Within r²SCAN, Lu<sub>2</sub>Ni<sub>2</sub>Al (No. 71) is found to have a volume of the unit cell (Z = 2) of 174.8 Å³.

Zr<sub>6</sub>MnBi<sub>2</sub> (No. 189) was studied in PET-OMat-S (machine-learned potential), where its cell volume equals 201.0 Å³, its number of atoms in the cell equals 9 and its volume per atom equals 22.34 Å³.

BaSrCa<sub>4</sub>Ru<sub>8</sub>Si<sub>8</sub> (No. 99) was studied in r²SCAN, where its cell volume V (22 atoms) equals 452.3 Å³.

WRu5Si4 (P4/mmm) was studied in r²SCAN, where its volume of the conventional unit cell equals 127.9 Å³, its number of formula units Z equals 1 and its volume per atom equals 12.79 Å³.

BeTe (F-43m) was studied in PBEsol, where its unit cell volume equals 176.1 Å³ and its number of formula units Z equals 4.

Within PBEsol, ScHfBi (No. 129) is found to have a unit cell volume (Z = 2) of 140.1 Å³.

Within rVV10, Sc2Ge2Se2S3 (P3m1) is found to have a unit-cell volume of 202.8 Å³, a number of formula units Z of 1 and a volume per atom of 22.53 Å³.

Within PET-MAD-S 1.6 (machine-learned potential), In2Ga2PBi3 (Pmm2) is found to have a unit cell volume of 253.7 Å³ and a number of atoms in the cell of 8.

LaLu<sub>2</sub>N<sub>3</sub> (No. 164) was studied in r²SCAN, where its cell volume V (6 atoms) equals 89.52 Å³ and its volume per atom equals 14.92 Å³.

Within r²SCAN+rVV10, SnGe<sub>2</sub>SiO<sub>8</sub> (No. 35) is found to have a conventional cell volume of 228.3 Å³ and a number of formula units Z of 2.

Within PBE, LuScAu<sub>2</sub> (No. 225) is found to have a unit cell volume (16 atoms) of 335.5 Å³.

TiCo6Ga (P4/mmm) was studied in r²SCAN, where its cell volume V (8 atoms) equals 92.56 Å³.